| compound | symmetry | method | remark | result |
|---|---|---|---|---|
| tetragonal Mg$_2$RhHg$_2$ | No. 139 | r2SCAN | - | computed fundamental gap including spin–orbit effects 0.00 eV |
| EuPtH6 | R-3m | r2SCAN | - | average QTAIM atomic volume of Eu 19.6 Å^3; average QTAIM atomic volume of Pt 20.0 Å^3; average QTAIM atomic volume of H 6.7 Å^3 |
| BiCu electrode on a-ZrO$_2$ | - | r2SCAN | a learned potential made the glass; this method failed a lab check: effective work function on HfO₂ | EWF 4.40 eV |
| triclinic Pd$_4$PtAg$_5$ | No. 2 | r2SCAN | - | computed fundamental gap including spin–orbit effects 0.00 eV |
| triclinic MgNiP$_2$O$_7$ | No. 2 | r2SCAN+U | - | bulk modulus B$_0$ 66 GPa |
| Co$_2$FeSi(111) [Fm$\bar{3}$m]/MoTe$_2$(0001) [P6$_3$/mmc] junction | - | r2SCAN+rVV10 | this method failed a lab check: work of separation | work of separation (WoS) 1.57 J/m² |
| tetragonal La$_2$AuAl$_7$ | No. 115 | r2SCAN | - | plasma frequency 2.12 eV; v$_F$,rms 3.90 ×10⁵ m/s; λ × ρ$_0$ 47.0 ×10⁻¹⁶ Ω m²; ω$_p$,min 1.73 eV; largest principal plasma frequency 2.29 eV; ρλ along the most favorable axis 40.8 ×10⁻¹⁶ Ω m² |
| cubic La$_{12}$Ni$_6$Ge | No. 204 | r2SCAN | - | CIELAB lightness L* 79; a* coordinate in CIELAB color space 0.00; CIE 1976 b* coordinate 3; C* (CIELAB color) 3 |